Computed values

VCa$_3$N$_3$ in Cmcm, No. 63 by WC → conventional cell volume 434.9 Å³, number of atoms in the cell 28
Ni$_4$CoSb$_4$Te in Cmcm, No. 63 by r²SCAN → unit-cell volume 696.4 Å³, number of formula units Z 4
VIr$_2$HfO$_8$ in C222, No. 21 by PBEsol → cell volume V (24 atoms) 291.7 Å³
Ag2MgSnTe4 in I-4 by r2SCAN+rVV10 → cell volume V (Z = 2) 528.5 Å³, volume per atom 33.03 Å³
Ag$_4$BaS$_3$ in P$\bar{1}$, No. 2 by r2SCAN+rVV10 → volume of the unit cell (16 atoms) 363.4 Å³
Cd3Zn2STe4 in Cm by PBEsol → volume of the conventional unit cell 589.2 Å³, number of formula units Z 2, volume per atom 29.46 Å³
U2Cu2In in P4/mbm by LDA (remark: not the ground state) → unit-cell volume (10 atoms) 186.9 Å³, volume per atom 18.69 Å³
Cr$_8$BC$_3$ in C2, No. 5 by r²SCAN → unit-cell volume 213.2 Å³, number of formula units Z 2